compound  space group  case  method  remark  result  experiment
HfO2  Pca21, orthorhombic  Si_Hf–Zr_Hf pair  PBE0  -  binding energy (positive if they attract) (Si_Hf(+1) + Zr_Hf(0) → Si_Hf–Zr_Hf(+1)) 0.02 eV; binding energy (positive if they attract) (Si_Hf(0) + Zr_Hf(0) → Si_Hf–Zr_Hf(0)) 0.02 eV; binding energy (positive if they attract) (Si_Hf(-1) + Zr_Hf(0) → Si_Hf–Zr_Hf(-1)) 0.03 eV; binding energy (positive if they attract) (Si_Hf(-2) + Zr_Hf(0) → Si_Hf–Zr_Hf(-2)) 0.05 eV  -
Na2TiV2Se6  P-1  -  DFT-r2SCAN  -  Curie temperature 236 K; mean field temperature 562 K; Curie Weiss temperature 562 K; magnon bandwidth 254 meV; spin wave stiffness 205 meV Å²; exchange stiffness 1.3 pJ/m  -
Ca2MgPtO6  P21/c, monoclinic  at 300 K  DFT-r2SCAN  -  median free path (heat carriers) 35 nm; median speed (heat carriers) 3.2 km/s; median lifetime (heat carriers) 9.7 ps  -
Cr4Se3S3  R3  -  r2SCAN and PBEsol+U  -  strongest infrared line 336 cm-1; strongest infrared line's intensity 1277 km/mol; total infrared intensity 3309 km/mol; highest polar longitudinal frequency 354 cm-1  -
Zn6S3Se2Te  P3m1, trigonal  -  MACE-MPA-0 (machine-learned potential)  -  volume 23 Å³/atom  -
NbMoCo6  P-6m2, hexagonal  -  DFT-r2SCAN  -  volume 12 Å³/atom  -
Ta4InC3  P63/mmc, hexagonal  -  DFT-r2SCAN  -  electrons per atom (filled shells, Ta 5d) 3.8; band centre from the Fermi level (filled shells, Ta 5d) -4.34 eV; electrons per atom (filled shells, In 5s) 1.1; band centre from the Fermi level (filled shells, In 5s) -6.57 eV; electrons per atom (filled shells, In 5p) 2.2; band centre from the Fermi level (filled shells, In 5p) -4.03 eV  -
Ba4Ag4Si2Te9  Pbam  -  r2SCAN+rVV10  -  elastic constant (C11) 61.2 GPa; elastic constant (C12) 26.4 GPa; elastic constant (C13) 30.9 GPa; elastic constant (C22) 62.3 GPa; elastic constant (C23) 24.3 GPa; elastic constant (C33) 64.5 GPa  -
In3Ga5P2As6  R3m  -  mBEEF  doubtful: the gap is so narrow that the bands may be inverted  hole mass (harmonic mean over directions) 0.096 m_e  -
β-NpBr3  -  -  r2SCAN+rVV10  -  calculated band gap 1.7 eV  -
GaAs0.5625Sb0.4375/AlAs on GaAs(001)  -  -  HSE06 + SOC  -  electron barrier from the first layer into the second -0.089 eV; hole barrier from the first layer into the second 1.195 eV; calculated first layer's gap 0.866 eV; calculated second layer's gap 1.971 eV  -
PtSi3P2  P1  at 600 K  DFT-r2SCAN  -  cubic forces at classical thermal displacements percent of harmonic 19; four phonon percent of heat carrying phonons scattering 5; tunnelling percent of conductivity 1  -
NaPdInF6  P-31c, trigonal  -  DFT-r2SCAN  -  net magnetic moment 0.2 μB/atom  -
RaCu2O4  I41/a, tetragonal  -  DFT-r2SCAN  -  hole mass (in the ab plane) 4.9 m_e; hole mass (along c) 7.4 m_e  -
WRh  Pmma, orthorhombic  -  DFT-r2SCAN  -  shear modulus 151 GPa; Young's modulus 390 GPa  -
BaCuAs2O7  P21/c, monoclinic  -  DFT-r2SCAN  -  electron mass (at 18° from the normal to the ab plane) 40 m_e  -
YNiAl4Ge2  R-3m, rhombohedral  -  DFT-PBEsol  -  shear modulus 59 GPa; Young's modulus 146 GPa  -
C22H24N4NiO8  P-1, triclinic  -  r2SCAN+rVV10  -  formation energy -0.4 eV/atom  -
MgO  -  -  HSEsol  -  electronic permittivity 2.97  electronic permittivity 2.95 (table mostly at 300 K)
Zn2MnTaO6  P1, triclinic  -  r2SCAN+U  -  hole mass (at 9° from the normal to the ac plane) 0.87 m_e; hole mass (at 13° from [10−1]) 3.5 m_e; hole mass (at 7° from [101]) 5.2 m_e  -
Na2DyWO4(PO4)  Ibca, orthorhombic  -  DFT-r2SCAN  -  field gradient Vzz (Na) -1.62 ×10²¹ V/m²; field gradient's asymmetry (Na) 0.45; quadrupole coupling size (Na) 4.08 MHz; highest NQR line (Na) 2.11 MHz; field gradient Vzz (W) -11.6 ×10²¹ V/m²; field gradient's asymmetry (W) 0.69  -
Ru2CoAl4  R-3m, rhombohedral  +2% uniaxial strain along [11-20], other dimensions held  PET-OMat-S (machine-learned potential)  -  lowest optical phonon at the zone centre (negative if imaginary) 85.99 cm⁻¹  -
Li2MgCdSb2  P-4m2, tetragonal  -  r2SCAN+D3(BJ)  -  volume 24 Å³/atom  -
CsCuO  Cmcm  electrons  HSE06 + SOC  -  Seebeck coefficient at 600 K (doping 1e+18 per cm³) -645 μV/K; Seebeck coefficient at 600 K (doping 1e+19 per cm³) -447 μV/K; Seebeck coefficient at 600 K (doping 1e+20 per cm³) -253 μV/K; Seebeck coefficient at 600 K (doping 1e+21 per cm³) -84 μV/K  -